First-principles data

compound & space group & theory & result & measured \\
\hline
RbCaTiF6 & Imma, orthorhombic & r2SCAN+U & energy above hull 55 meV/atom; density 3.31 g/cm³ & - \\
GeAs2 & Pbam, orthorhombic & r2SCAN+rVV10 & energy above hull 0.0 meV/atom; cohesive energy 3.45 eV/atom; density 5.13 g/cm³ & - \\
Ba4La2Cu6O13 & Fmmm, orthorhombic & r2SCAN+U & energy above hull 0.0 meV/atom; density 6.39 g/cm³ & - \\
SrPbMn2Cl8 & I-4m2, tetragonal & r2SCAN+U+rVV10 & energy above hull 85 meV/atom; density 3.21 g/cm³; formation energy with spin-orbit coupling -1.766 eV/atom & - \\
Li2CuMgF6 & P1 & DFT (r2SCAN) & energy above hull 26 meV/atom; cohesive energy 4.35 eV/atom; density 3.54 g/cm³ & - \\
CaLaNiSi & R3m, rhombohedral & r2SCAN+rVV10 & energy above hull 79 meV/atom; cohesive energy 4.54 eV/atom; density 4.11 g/cm³ & - \\
Ba2IrO4 & P4/mmm, tetragonal & DFT (r2SCAN) & energy above hull 20 meV/atom; cohesive energy 5.34 eV/atom; density 6.57 g/cm³; formation energy with spin-orbit coupling -2.126 eV/atom & - \\
C29H28O4 & I-4 & r2SCAN+rVV10 & energy above hull 198 meV/atom; cohesive energy 5.04 eV/atom; density 1.21 g/cm³ & - \\
spinel CdIn2Se4 & - & r2SCAN+rVV10 & energy above hull 0.0 meV/atom; cohesive energy 3.20 eV/atom; density 5.92 g/cm³ & CdIn2Se4 (P-42m): density = 5.54 g/cm³ (direct experimental density, not x-ray) \\
BaHf4(PO4)6 & R-3, rhombohedral & DFT (r2SCAN) & energy above hull 0.0 meV/atom; cohesive energy 6.38 eV/atom; density 4.58 g/cm³; formation energy with spin-orbit coupling -3.063 eV/atom & - \\
Rb3Pu3NbS8 & R-3m, rhombohedral & r2SCAN+rVV10 & energy above hull 80 meV/atom; cohesive energy 4.75 eV/atom; density 5.20 g/cm³; formation energy with spin-orbit coupling -1.746 eV/atom & - \\
Ta3TeI4Br3 & P3m1, trigonal & r2SCAN+rVV10 & energy above hull 0.0 meV/atom; cohesive energy 4.17 eV/atom; density 7.12 g/cm³; formation energy with spin-orbit coupling -0.727 eV/atom & - \\
TaIrCuAl & F-43m, cubic & DFT (r2SCAN) & energy above hull 45 meV/atom; cohesive energy 6.19 eV/atom; density 13.22 g/cm³; formation energy with spin-orbit coupling -0.555 eV/atom & - \\
Sr4MgZn2 & R-3m & DFT (r2SCAN) & energy above hull 83 meV/atom; cohesive energy 1.75 eV/atom; density 3.37 g/cm³ & - \\
Rb3LuF6 & C2/m, monoclinic & DFT (r2SCAN) & energy above hull 9 meV/atom; cohesive energy 4.72 eV/atom; density 4.41 g/cm³ & - \\
AgCoPtO4 & Imma & r2SCAN+U & energy above hull 57 meV/atom; density 8.84 g/cm³; formation energy with spin-orbit coupling -0.799 eV/atom & - \\